Calculated properties

compound & space group & functional & result \\
\hline
WKCs₂BrCl₅ & I4mm & DFT-r2SCAN & unit-cell volume (Z = 2) 635.9 Å³ \\
Fe₁₂BO₃₆C₁₁ & P1 & r²SCAN+U & unit cell volume 585.0 Å³; number of atoms in the cell 60 \\
Mo₂ZnO₇ & P2₁ & DFT-r2SCAN & unit-cell volume (20 atoms) 338.6 Å³ \\
SnTi₂S₅Te & P1 & DFT (LDA) & unit cell volume (Z = 1) 187.3 Å³ \\
CdI2-type HfSe₂ & - & vdW-DF3-opt1 & volume of the unit cell 73.87 Å³; number of formula units Z 1 \\
HfNbCr4 & F-43m & DFT-HSE06 & conventional cell volume 334.9 Å³; number of atoms in the cell 24 \\
Zn₄PbCl₁₂ & P312 & rev-vdW-DF2 & unit cell volume 395.1 Å³; number of formula units Z 1; volume per atom 23.24 Å³ \\
PtInHf₄N₂ & P6̄m2 & DFT-PBEsol & volume of the conventional unit cell 125.5 Å³; number of formula units Z 1 \\
GaLiO₂ & P4₁2₁2 & DFT-PBEsol & unit cell volume (Z = 4) 179.4 Å³ \\
4H-ZnS & - & DFT (LDA) & volume of the unit cell 149.7 Å³; number of atoms in the cell 8 \\
InRh & R3̄m & PET-OMAD-S (machine-learned potential) & volume of the unit cell (hexagonal axes, Z = 3) 97.23 Å³ \\
orthorhombic ZnSiN2 & Pna21 & DFT-HSE06 & unit-cell volume 164.6 Å³; number of formula units Z 4; volume per atom 10.29 Å³ \\
Cs4ICl3 & Im-3m & DFT (LDA) & unit-cell volume 555.3 Å³; number of atoms in the cell 16 \\
K₂TeI₆ & Fm3̄m & DFT-r2SCAN & cell volume V 1600 Å³; number of atoms in the cell 36 \\
MoNb₂TiC₂ & Cm & DFT-PBEsol & unit cell volume (12 atoms) 157.1 Å³ \\
Sb₄N₆O & Pnnm & DFT-HSE06 & cell volume 469.3 Å³; number of formula units Z 2 \\
CaHBr₂ & C2/m & r²SCAN+rVV10 & cell volume (Z = 4) 424.0 Å³; volume per atom 26.50 Å³ \\
NiHfSi₄ & R3̄m & DFT-PBE & unit cell volume (hexagonal axes, 18 atoms) 283.4 Å³ \\
ordered Mg₀.₂Zn₀.₈O & P3m1 & DFT-PBEsol & cell volume V (20 atoms) 237.1 Å³ \\
Ba2CdTe2F2 & P-4m2 & DFT (LDA) & volume of the conventional unit cell 185.0 Å³; number of formula units Z 1; volume per atom 26.42 Å³ \\
Al₈Ir₃Ti & Cmmm & MACE-MPA-0 (machine-learned potential) & unit cell volume 425.0 Å³; number of formula units Z 2 \\
Ga₃PdHg₈Cu₄S₁₆ & I4̄ & DFT-r2SCAN & unit cell volume (64 atoms) 1410 Å³ \\
Pd₅YSe & P4/mmm & revTPSS & cell volume V 118.3 Å³; number of atoms in the cell 7 \\
SnSi₃Ge₄ & P3m1 & GFN1-xTB (tight binding) & unit-cell volume 194.8 Å³; number of formula units Z 1 \\